First-principles data

| Crystal | Symmetry | Case | Method | Result |
|---|---|---|---|---|
| tetragonal AlGaSb2 | I-42d | (110) surface, AlGaSb2-terminated, with AlGaSb2 beneath | r2SCAN+rVV10 | outer atoms move out from slab middle (Sb) 0.27 Å; outer atoms move out from slab middle (Ga) -0.51 Å; outer atoms move out from slab middle (Al) -0.52 Å |
| L21 InNi2Zr | - | (110) surface, InNi2Zr-terminated, with InNi2Zr beneath | r2SCAN | outer atoms move out from slab middle (Ni) -0.18 Å; outer atoms move out from slab middle (In) 0.11 Å; outer atoms move out from slab middle (Zr) 0.02 Å |